Calculated properties

At the r2SCAN+rVV10 level, C8H18N4O3 [#15] shows a mean Bader charge (C) of 0.50 e, a mean Bader charge (H) of 0.14 e, a mean Bader charge (O) of -1.17 e and a mean Bader charge (N) of -0.76 e.
According to r2SCAN+SOC, electrons as charge carriers in NaZn(CO3)(OH) [#7] has a highest power factor over relaxation time (300 K) of 3.0 ×10¹⁰ W/(m K² s), a highest power factor over relaxation time (600 K) of 8.4 ×10¹⁰ W/(m K² s) and a highest power factor over relaxation time (900 K) of 15 ×10¹⁰ W/(m K² s).
At the DFT (r2SCAN) level, Pt7AlSi2 [I4/mmm] shows a bulk modulus of 235 GPa.
According to HSE12, Be3ZnTe3S [#44] (Cm atomic arrangement with 42% mixed pairs) has a theoretical band gap of 2.81 eV.
According to rev-vdW-DF2, TaNbMo2C3 [#160] (remark: doubtful: it includes the strain energy of another functional's geometry) has an energy of formation of -0.28 eV per atom.
At the r2SCAN+rVV10 with HSE06 band edges level, a Ca atom occupying an Y lattice site (Ca_Y) in yttrium sesquiselenide [#70] (16g site at (0.12, 0.12, 0.38), under growth conditions most favorable to the defect) shows a formation energy with Fermi level at valence band top (charge +1) of 2.18 eV, a formation energy with Fermi level at valence band top (charge 0) of 1.50 eV and a formation energy with Fermi level at valence band top (charge -1) of 1.54 eV.
At the DFT (r2SCAN) level, MgHfPd3 [#8] shows a quadrupole coupling size (Hf) of 560 MHz and a highest NQR line (Hf) of 119 MHz.
At the DFT (r2SCAN) level, Au2AgSn [#59] shows a states at Fermi level with spin-orbit coupling of 0.27 per eV per atom.
At the DFT (PBEsol) level, Sn6Ge5Si5 [#156] shows an energy of formation of 0.11 eV per atom.
At the r2SCAN+SOC level, La3SnO6 [#36] (remark: The undoped crystal's own electrons and holes change the coefficient by 10 μV/K or more up to 10²⁰ per cm³ at 300 K, up to 10²⁰ at 600 K and up to 10²¹ at 900 K, and the second set's often at heavier doping and lower temperature too. Those values, of which some even have their sign reversed, hang on the overlap, and on giving electrons and holes the same relaxation time. r2SCAN can close a real gap. HSE06 gives these bands no gap) shows a undoped Seebeck coefficient (c, 300 K) of 0 μV/K, a undoped Seebeck coefficient (c, 600 K) of 1 μV/K and a undoped Seebeck coefficient (c, 900 K) of 1 μV/K.
According to DFT (r2SCAN), ScFeAl [#38] has an electrons per atom (filled shells, Sc 3d) of 1.9, a band centre from the Fermi level (filled shells, Sc 3d) of -1.58 eV, an electrons per atom (filled shells, Fe 3d) of 6.8, a band centre from the Fermi level (filled shells, Fe 3d) of -2.24 eV, an electrons per atom (filled shells, Al 3p) of 2.6 and a band centre from the Fermi level (filled shells, Al 3p) of -2.93 eV.
At the DFT-LDA level, Sr8CoIrAu2 [I4/mmm] (remark: doubtful: it includes the strain energy of another functional's geometry) shows an energy of formation of -0.21 eV per atom.
According to PET-MAD-S 1.6 (machine-learned potential), Na2Li2Cd2Se3S [#5] has a volume of 23.6 Å³ per atom.
According to r2SCAN+U shifted to the HSE06 gap, LiSrLa3FeO8 [#38] has a refractive index at 589 nm (along a) of 2.24, a refractive index at 589 nm (along b) of 2.23 and a refractive index at 589 nm (along c) of 2.17.
According to DFT (r2SCAN), BaAg2Ga2 [#129] has a unscreened plasma energy of free electrons of 4.33 eV, a least unscreened plasma energy over polarisations of 3.42 eV, a lowest plasmon of 10.50 eV, a plasmonic quality −ε1/ε2 at 633 nm of 0.75, a sunlight absorbed by an opaque piece of 32 % and a daylight through a 10 nm film of 30 %.
According to DFT (r2SCAN), ZrTa6Sn6 [#191] has a shear modulus of 87.2 GPa, a Young's modulus of 213 GPa, a Poisson ratio of 0.22, a density of 11.6 g/cm³, a hydrostatic bulk modulus of 127 GPa and a universal anisotropy index of 0.11.
According to PET-MAD-S 1.6 (machine-learned potential), rock-salt tantalum monocarbide [#225] (uniaxially strained by +1.5% along [111]) has a lowest optical phonon at the zone centre (negative if imaginary) of 506.9 cm⁻¹.
At the DFT (PBEsol) level, Sr2Si3O8 [#12] shows an energy of formation of -2.90 eV per atom.
According to OFR2, Ca2H2O2ClBr [#156] has a hole mass (harmonic mean over directions) of 1.100 m_e.
At the r2SCAN+rVV10 level, C17H13FO4S [#2] shows an energy of formation of -0.21 eV per atom.
At the r2SCAN+SOC level, MgGa2TeO6 [C2/c] shows a valence spin splitting of 0.00 meV, a valence spin splitting coefficient α of 0.00 eV Å, a conduction spin splitting of 0.00 meV and a conduction spin splitting coefficient α of 0.00 eV Å.
At the DFT (r2SCAN) level, lithium orthoborate [#14] (300 K) shows a lattice thermal conductivity within one 100 nm grain (a) of 6.1 W/(m K), a lattice thermal conductivity within one 100 nm grain (b) of 4.3 W/(m K) and a lattice thermal conductivity within one 100 nm grain (c) of 5.6 W/(m K).
According to DFT (r2SCAN), LaAu2Zn6 [#123] has an interband ε2 (3 eV) of 12 and an interband ε2 (5 eV) of 3.6.
At the r2SCAN+SOC level, electrons as charge carriers in YAuPb [#216] (remark: The undoped crystal's own electrons and holes change the coefficient by 10 μV/K or more up to 10²⁰ per cm³ at 300 K, up to 10²⁰ at 600 K and up to 10²⁰ at 900 K, and the second set's often at heavier doping and lower temperature too. Those values hang on the overlap, and on giving electrons and holes the same relaxation time. r2SCAN can close a real gap. HSE06 gives these bands no gap) shows a Seebeck coefficient at 300 K (doping 1e+18 per cm³) of -28 μV/K, a Seebeck coefficient at 300 K (doping 1e+19 per cm³) of -33 μV/K, a Seebeck coefficient at 300 K (doping 1e+20 per cm³) of -64 μV/K and a Seebeck coefficient at 300 K (doping 1e+21 per cm³) of -41 μV/K.